First-principles data

With r²SCAN, we obtain for Ba2RhIrSn4 (space group Amm2) an EFG V$_{zz}$ (Rh) of -3.01 ×10²¹ V/m². With r²SCAN, we obtain for Ag2V3TeS6 (space group Amm2) an EFG V$_{zz}$ (Ag) of -9.83 ×10²¹ V/m², an asymmetry parameter of the electric field gradient at Ag of 0.31, an EFG V$_{zz}$ (Te) of 81.3 ×10²¹ V/m² and an asymmetry parameter of the electric field gradient at Te of 0.02. Calculations on Sr2Pd6Ge (space group P-3m1) with r²SCAN yield an EFG V$_{zz}$ (Sr) of -0.09 ×10²¹ V/m², an asymmetry parameter of the electric field gradient at Sr of 0.00, an abs(C$_{Q}$) for Sr of 0.652 MHz, a highest ν$_{NQR}$(Sr) of 0.109 MHz, an EFG V$_{zz}$ (Pd) of -8.76 ×10²¹ V/m² and an asymmetry parameter of the electric field gradient at Pd of 0.18. With r2SCAN+rVV10, we obtain for C$_{6}$H$_{2}$PO$_{2}$F$_{5}$ (space group P2$_{1}$) an EFG V$_{zz}$ (P) of -3.84 ×10²¹ V/m² and an asymmetry parameter of the electric field gradient at P of 0.94.